DFT results

r²SCAN gives zinc-blende GaP in F-43m (-0.8% biaxial strain in the (001) plane) a mean electron mass of 0.30 m_e. Experiment gives GaP (F-43m) an electron mass of 0.25 m_e (n-type, cyclotron mass, B along [100], pulsed-field cyclotron resonance).
WC predicts that neutral interstitial Ru in hexagonal zirconium ruthenium carbide (Zr2RuC) in P63/mmc, #194 (32-atom simulation cell, with respect to the elemental phases) (remark: doubtful: it includes the strain energy of another functional's geometry) has a defect formation energy of 0.7 eV.
r²SCAN predicts that tetragonal gadolinium osmium hydride (GdOsH8) in I4mm, #107 has a net moment of 0.0 μB/atom.
r²SCAN+rVV10 predicts that SiB3N3H4 in Cm has an energy of formation of -0.8 eV/atom.
r²SCAN predicts that orthorhombic LuPt2 intermetallic in Imma, #74 has an energy of formation of -1.1 eV/atom.
r²SCAN predicts that tetragonal strontium iron oxide (Sr5Fe3O10) in P4/mmm, #123 has a largest atomic moment of 3.56 μB, a magnetisation of 0.00 T, a size of the spin polarisation at Fermi level of 0.0 % and a lead of parallel spins over the best other order of -97 meV per magnetic atom.
r²SCAN+rVV10 gives monoclinic barium copper zirconium sulfide (Ba2Cu2ZrS5) in C2/m, #12 (remark: without LO-TO splitting) a top optical phonon of 342 cm-1.
GGA-PBEsol predicts that B1 niobium(IV) carbide (+2% (001) biaxial strain) has a density of states within about 0.2 eV of the Fermi level of 0.375 states/eV per atom, a mean Fermi velocity of 7.962 10⁵ m/s, a Drude plasma energy (mean over directions) of 7.390 eV, a Drude plasma energy (in the basal plane) of 7.350 eV, a Drude plasma energy (along c) of 7.469 eV and a resistivity times mean free path, ρλ (mean over directions) of 7.242 10⁻¹⁶ Ω m².
r²SCAN+U+rVV10 gives monoclinic WSiI2Cl5 in P21/m, #11 an energy of formation of -1.0 eV/atom.
r²SCAN fit to orders, mean field gives tetragonal Sr2Mn5As4F2 in P-4m2, #115 (transition: Curie) a mean-field Curie temperature by the fit to orders of 1341 K.
GGA-PBEsol predicts that trigonal magnesium mercury zinc sulfide (MgHgZnS3) in P3m1, #156 has a lowest optical phonon at the zone centre (negative if imaginary) of 31.33 cm⁻¹.
r²SCAN predicts that tetragonal platinum zinc germanide (PtZnGe) in P42/mmc, #131 has an energy of formation of -0.4 eV/atom.